Computed values

## Rh2Y2Zn [Immm]
r²SCAN+D3(BJ) results
cell volume: 194.7 Å³
number of atoms in the cell: 10

## Ga2NP [P3m1]
LDA results
cell volume (8 atoms): 120.6 Å³

## BaO8SrZr3 [Cm]
PBEsol results
cell volume (Z = 2): 408.0 Å³

## AlRh5Zn4 [P4/mmm]
r²SCAN results
cell volume: 132.6 Å³
number of atoms in the cell: 10